Calculated properties

PBE+U run on Ba₃Fe₂O₆ [I4/mmm, no. 139] finished: magnetic moment = 0.00 μB per formula unit
DFT (r2SCAN) run on Ti₅ZnIn₂ [I4/mmm, no. 139] finished: total magnetic moment = 0.00 μB per formula unit
DFT (r2SCAN) run on SbSI [P2₁2₁2₁, no. 19] finished: net moment per formula unit = 0.00 μB
MS1 run on Ta₂CrMo₂Fe [C2/m, no. 12] (remark: another spin order may be lower) finished: net moment per formula unit = 3.10 μB
r2SCAN+U run on Zn₂MnNbO₆ [P1, no. 1] finished: magnetic moment = 0.00 μB/formula unit
DFT (r2SCAN) run on Ca3Mg5Pd2 [P4/mbm] finished: total spin moment = 0.00 μB/formula unit
r2SCAN+rVV10 run on CeIrI [P3̄m1, no. 164] finished: total magnetization per formula unit = 0.00 μB
DFT (r2SCAN) run on SrFeH₈ [I4mm, no. 107] finished: total spin moment = 0.00 μB/formula unit